Calculated properties

Within DFT (r2SCAN), ScZnGaAl in #47 is found to have an energy above the convex hull of 7 meV per atom, a cohesive energy (E_coh) of 3.46 eV per atom, an electronic DOS g(EF) of 0.27 per eV per atom, a γ_band of 2.56 mJ/(mol K²) and a mass density of 5.19 g cm⁻³.
Within DFT (r2SCAN), HfZr₂AgN in #123 is found to have an energy above the convex hull of 68 meV per atom, a cohesive energy (E_coh) of 5.89 eV per atom, an electronic DOS g(EF) of 0.46 per eV per atom, a γ_band of 5.45 mJ/(mol K²), a mass density of 9.12 g cm⁻³ and a formation energy E_f calculated with spin–orbit coupling (SOC) of -0.810 eV per atom.
Ta6W5Mo in Immm was studied in DFT (r2SCAN), where its energy above the convex hull equals 10 meV per atom, its cohesive energy (E_coh) equals 7.88 eV per atom, its electronic DOS g(EF) equals 0.75 per eV per atom, its γ_band equals 21.4 mJ/(mol K²), its mass density equals 17.35 g cm⁻³ and its formation energy E_f calculated with spin–orbit coupling (SOC) equals -0.114 eV per atom.
Within DFT (r2SCAN), CoIrGa₂ in #123 is found to have an energy above the convex hull of 78 meV per atom, a cohesive energy (E_coh) of 4.68 eV per atom, an electronic DOS g(EF) of 0.20 per eV per atom, a γ_band of 1.88 mJ/(mol K²), a mass density of 12.41 g cm⁻³ and a formation energy E_f calculated with spin–orbit coupling (SOC) of -0.284 eV per atom.
BaLaPt8B2 in P6/mmm was studied in DFT (r2SCAN), where its energy above the convex hull equals 13 meV per atom, its cohesive energy (E_coh) equals 6.09 eV per atom, its electronic DOS g(EF) equals 0.28 per eV per atom, its γ_band equals 7.8 mJ/(mol K²), its mass density equals 15.07 g cm⁻³ and its formation energy E_f calculated with spin–orbit coupling (SOC) equals -0.739 eV per atom.
CuMg₁₄VO₁₆ in #47 was studied in r²SCAN+U, where its energy above the convex hull equals 61 meV per atom, its electronic DOS g(EF) equals 0.04 per eV per atom, its γ_band equals 3.2 mJ/(mol K²) and its mass density equals 3.94 g cm⁻³.
ZrTi₂AgC in #123 was studied in DFT (r2SCAN), where its energy above the convex hull equals 91 meV per atom, its cohesive energy (E_coh) equals 5.52 eV per atom, its electronic DOS g(EF) equals 0.53 per eV per atom, its γ_band equals 6.25 mJ/(mol K²) and its mass density equals 6.37 g cm⁻³.
BaSr8In2 in C2/m was studied in DFT (r2SCAN), where its energy above the convex hull equals 54 meV per atom, its cohesive energy (E_coh) equals 2.13 eV per atom, its electronic DOS g(EF) equals 0.71 per eV per atom, its γ_band equals 18.4 mJ/(mol K²) and its mass density equals 3.32 g cm⁻³.
Sc₈P₃Te₃Se in #166 was studied in DFT (r2SCAN), where its energy above the convex hull equals 78 meV per atom, its cohesive energy (E_coh) equals 4.91 eV per atom, its electronic DOS g(EF) equals 0.46 per eV per atom, its γ_band equals 16.4 mJ/(mol K²), its mass density equals 4.47 g cm⁻³ and its formation energy E_f calculated with spin–orbit coupling (SOC) equals -1.461 eV per atom.
Within DFT (r2SCAN), TaCu₄Zn₅ in #123 is found to have an energy above the convex hull of 23 meV per atom, a cohesive energy (E_coh) of 3.19 eV per atom, an electronic DOS g(EF) of 0.26 per eV per atom, a γ_band of 6.2 mJ/(mol K²), a mass density of 9.67 g cm⁻³ and a formation energy E_f calculated with spin–orbit coupling (SOC) of -0.095 eV per atom.
Ti₅CoZn₄ in #123 was studied in DFT (r2SCAN), where its energy above the convex hull equals 28 meV per atom, its cohesive energy (E_coh) equals 3.67 eV per atom, its electronic DOS g(EF) equals 0.43 per eV per atom, its γ_band equals 10.2 mJ/(mol K²) and its mass density equals 6.18 g cm⁻³.
Within r²SCAN+rVV10, Ag₂BrCl₄ in #12 is found to have an energy above the convex hull of 40 meV per atom, a cohesive energy (E_coh) of 2.33 eV per atom, an electronic DOS g(EF) of 0.34 per eV per atom, a γ_band of 5.67 mJ/(mol K²) and a mass density of 4.11 g cm⁻³.
Ta₄BSe₅ in #12 was studied in DFT (r2SCAN), where its energy above the convex hull equals 0.0 meV per atom, its cohesive energy (E_coh) equals 5.98 eV per atom, its electronic DOS g(EF) equals 0.21 per eV per atom, its γ_band equals 4.9 mJ/(mol K²), its mass density equals 9.58 g cm⁻³ and its formation energy E_f calculated with spin–orbit coupling (SOC) equals -0.917 eV per atom.
Within DFT (r2SCAN), Nb₆VSn in #200 is found to have an energy above the convex hull of 6 meV per atom, a cohesive energy (E_coh) of 5.94 eV per atom, an electronic DOS g(EF) of 0.67 per eV per atom, a γ_band of 12.64 mJ/(mol K²), a mass density of 8.41 g cm⁻³ and a formation energy E_f calculated with spin–orbit coupling (SOC) of -0.124 eV per atom.
Sc₃PtIn₂ in #65 was studied in DFT (r2SCAN), where its energy above the convex hull equals 59 meV per atom, its cohesive energy (E_coh) equals 4.55 eV per atom, its electronic DOS g(EF) equals 0.62 per eV per atom, its γ_band equals 8.82 mJ/(mol K²), its mass density equals 7.43 g cm⁻³ and its formation energy E_f calculated with spin–orbit coupling (SOC) equals -0.786 eV per atom.
Within DFT (r2SCAN), NiPt2In4 in R-3m is found to have an energy above the convex hull of 118 meV per atom, a cohesive energy (E_coh) of 4.06 eV per atom, an electronic DOS g(EF) of 0.52 per eV per atom, a γ_band of 8.54 mJ/(mol K²), a mass density of 10.61 g cm⁻³ and a formation energy E_f calculated with spin–orbit coupling (SOC) of -0.389 eV per atom.
Sc₆Pt₂S in #14 was studied in DFT (r2SCAN), where its energy above the convex hull equals 82 meV per atom, its cohesive energy (E_coh) equals 5.36 eV per atom, its electronic DOS g(EF) equals 0.85 per eV per atom, its γ_band equals 18.09 mJ/(mol K²), its mass density equals 6.03 g cm⁻³ and its formation energy E_f calculated with spin–orbit coupling (SOC) equals -1.087 eV per atom.
Within DFT (r2SCAN), AgZnCr4S8 in F-43m is found to have an energy above the convex hull of 12 meV per atom, a cohesive energy (E_coh) of 3.92 eV per atom, an electronic DOS g(EF) of 0.47 per eV per atom, a γ_band of 15.5 mJ/(mol K²) and a mass density of 4.14 g cm⁻³.
Within DFT (r2SCAN), Mg6RhGa2 in P-62m is found to have an energy above the convex hull of 34 meV per atom, a cohesive energy (E_coh) of 2.64 eV per atom, an electronic DOS g(EF) of 0.26 per eV per atom, a γ_band of 5.49 mJ/(mol K²) and a mass density of 3.82 g cm⁻³.
Within DFT (r2SCAN), YAcCo₄B₄ in #123 is found to have an energy above the convex hull of 3 meV per atom, a cohesive energy (E_coh) of 5.57 eV per atom, an electronic DOS g(EF) of 0.38 per eV per atom, a γ_band of 9.0 mJ/(mol K²), a mass density of 7.68 g cm⁻³ and a formation energy E_f calculated with spin–orbit coupling (SOC) of -0.437 eV per atom.
Within DFT (r2SCAN), L12 TaCo₃ is found to have an energy above the convex hull of 28 meV per atom, an electronic DOS g(EF) of 0.67 per eV per atom, a γ_band of 6.32 mJ/(mol K²), a mass density of 12.54 g cm⁻³ and a formation energy E_f calculated with spin–orbit coupling (SOC) of -0.082 eV per atom. As measured, TaCo3 (Pm-3m) has a density of 12.25 g/cm³ (α, Cu3Au type, X-ray density, metastable phase, X-ray diffraction).
CaIrPtAl₂ in #129 was studied in DFT (r2SCAN), where its energy above the convex hull equals 35 meV per atom, its cohesive energy (E_coh) equals 5.41 eV per atom, its electronic DOS g(EF) equals 0.36 per eV per atom, its γ_band equals 4.25 mJ/(mol K²), its mass density equals 8.69 g cm⁻³ and its formation energy E_f calculated with spin–orbit coupling (SOC) equals -0.978 eV per atom.
Within DFT (r2SCAN), Pd₁₂AgSn₃ in #123 is found to have an energy above the convex hull of 23 meV per atom, a cohesive energy (E_coh) of 4.23 eV per atom, an electronic DOS g(EF) of 0.69 per eV per atom, a γ_band of 26.1 mJ/(mol K²), a mass density of 11.37 g cm⁻³ and a formation energy E_f calculated with spin–orbit coupling (SOC) of -0.365 eV per atom.
Within DFT (r2SCAN), Y₂Ni₃Zn in #194 is found to have an energy above the convex hull of 44 meV per atom, a cohesive energy (E_coh) of 4.32 eV per atom, an electronic DOS g(EF) of 0.55 per eV per atom, a γ_band of 7.86 mJ/(mol K²) and a mass density of 7.30 g cm⁻³.